- AcCu2GeSi [I4mm]: r2SCAN resistivity times mean free path along worst axis 16.6 ×10⁻¹⁶ Ω m²